First-principles data

Q: What does r2SCAN meta-GGA give for intermetallic Ir$_2$Zn$_3$Sn$_5$ (#123) (remark: the magnetic order is undecided)?
A: The total magnetic moment per formula unit is 0.27 μB.

Q: What does r²SCAN+rVV10 give for the potassium tin arsenide K$_5$SnAs$_3$ (#14)?
A: The total magnetic moment is 0.00 μB/formula unit.

Q: What does r²SCAN+U give for the magnesium vanadium oxide MgVO$_2$ (#166)?
A: The magnetic moment per formula unit is 0.00 μB.

Task: estimate the r2SCAN meta-GGA result for Al2PS (P4/mmm).
Answer: magnetic moment per formula unit 0.00 μB

Q: What does r2SCAN meta-GGA give for Al$_6$C$_3$N$_2$ (#166)?
A: The net moment per formula unit is 0.00 μB.

Q: What does r²SCAN+rVV10 give for the yttrium chromium sulfide Y$_2$Cr$_2$S$_5$ (#55) (remark: the magnetic order is undecided)?
A: The magnetic moment is 0.00 μB per formula unit.

Task: estimate the HSE06+D3 result for the mercury beryllium selenide Hg$_4$BeSe$_5$ (#82).
Answer: total spin moment 0.00 μB per formula unit

Q: What does HSE06 hybrid DFT give for the lithium cerium sulfide LiCeS$_2$ (#166) (remark: another spin order may be lower)?
A: The net moment is 1.0 μB/formula unit.

Q: What does DFT (PBE) give for orthorhombic chromium vanadate?
A: The net magnetic moment is 0.00 μB/formula unit.

Q: What does r2SCAN meta-GGA give for lead(II) arsenate (#5)?
A: The net magnetisation is 0.00 μB per formula unit.

Q: What does HSE06 hybrid DFT give for the rubidium magnesium oxide Rb$_2$Mg$_2$O$_3$ (#199)?
A: The total spin moment is 0.00 μB/formula unit.

Task: estimate the DFT (PBEsol) result for Ti2NbVO8 (P2/m) (remark: another spin order may be lower).
Answer: total spin moment per formula unit 1.92 μB

Q: What does r²SCAN+rVV10 give for Hf(CN2)2 (P2/c)?
A: The total spin moment is 0.00 μB per formula unit.

Q: What does r2SCAN meta-GGA give for Ti4Rh5Al (P4/mmm)?
A: The magnetic moment is 0.00 μB/formula unit.

Task: estimate the r2SCAN meta-GGA result for Zr3NbAsTe3 (P-6m2).
Answer: total magnetic moment per formula unit 0.00 μB

Task: estimate the r2SCAN meta-GGA result for the sodium carbide NaC$_6$ (#160).
Answer: total spin moment 0.00 μB per formula unit

Task: estimate the DFT-LDA result for Mn$_2$CuSbSe$_4$ (#8).
Answer: magnetic moment 0.00 μB/formula unit

Task: estimate the r2SCAN meta-GGA result for TiV2N3 (Immm).
Answer: total spin moment 0.00 μB per formula unit

Task: estimate the r2SCAN meta-GGA result for the zirconium niobium carbide ZrNb$_3$C$_4$ (#164).
Answer: net magnetisation 0.00 μB per formula unit

Task: estimate the r²SCAN+U result for Co$_2$VO$_7$P (#8).
Answer: magnetic moment 6.00 μB per formula unit

Task: estimate the r²SCAN+rVV10 result for Pd4Pb4GeAs (Cm).
Answer: total magnetic moment 0.00 μB/formula unit

Q: What does HSEsol give for the iron aluminum germanide Fe$_3$Al$_2$Ge (#194) (remark: other calculations of this phase find no net moment)?
A: The magnetic moment is 6.63 μB/formula unit.

Q: What does r²SCAN+rVV10 give for the calcium palladium bromide Ca$_3$PdBr$_4$ (#164)?
A: The total magnetic moment per formula unit is 0.00 μB.

Q: What does r2SCAN meta-GGA give for the zinc hafnium fluoride ZnHfF$_6$ (#225)?
A: The total magnetic moment per formula unit is 0.00 μB.

Q: What does r2SCAN meta-GGA give for silver thioarsenate (#121)?
A: The net moment is 0.00 μB/formula unit.

Q: What does AM05 give for Tl4MoS4 (P-43m) (remark: doubtful)?
A: The net magnetisation per formula unit is 0.00 μ_B.

Task: estimate the r2SCAN meta-GGA result for the copper indium oxide Cu$_5$InO$_4$ (#2) (remark: the magnetic order is undecided).
Answer: total spin moment 0.05 μB/formula unit

Task: estimate the DFT (PBE) result for Zr$_3$VS$_2$Se$_6$ (#6) (remark: another spin order may be lower).
Answer: total magnetic moment 1.14 μB/formula unit

Q: What does TPSS give for B19 AuTi (#51) (remark: other calculations of this phase find no net moment)?
A: The total magnetic moment per formula unit is 0.98 μB.

Task: estimate the r2SCAN meta-GGA result for GdRhPtSi (Cmcm) (remark: the magnetic order is undecided).
Answer: magnetic moment per formula unit 7.15 μB

Task: estimate the DFT (PBEsol) result for the potassium cobalt copper phosphide K$_8$CoCuP$_4$ (#10) (remark: another spin order may be lower).
Answer: total spin moment 1.44 μB/formula unit

Task: estimate the r2SCAN meta-GGA result for CdCu$_2$GeTe$_2$S$_2$ (#5).
Answer: total magnetic moment 0.00 μB/formula unit